Crystal & Space group & Functional & Calculated Eg (direct) [eV] & Calculated band gap including spin-orbit coupling [eV] & Calculated Eg^dir (with SOC) [eV] \\
\hline
Li4PoO4 & #63 & DFT-HSE06 & 3.13 & 2.79 & 2.84 \\